First-principles data

| Formula | Symmetry | Theory | Result |
|---|---|---|---|
| rhombohedral lanthanum yttrium oxide | R-3 | GGA-PBEsol | volume of the unit cell (hexagonal axes, Z = 6) 470.1 Å³ |
| trigonal InGaAs<sub>2</sub> | P3m1 | PET-OMAD-S (machine-learned potential) | unit cell volume 306.1 Å³; number of formula units Z 3 |